* orthorhombic ordered Ba₀.₅Sr₀.₅PtGa₂ (Amm2): r²SCAN shear modulus 26.2 GPa, Young's modulus 69.1 GPa, Poisson ratio 0.32, density 8.13 g/cm³, hydrostatic bulk modulus 61.2 GPa, universal anisotropy index 1.1
* hexagonal Cu₃Si (P6₃/mmc): r²SCAN shear modulus 62.2 GPa, Young's modulus 166 GPa, Poisson ratio 0.33, density 7.80 g/cm³, hydrostatic bulk modulus 165 GPa, universal anisotropy index 0.07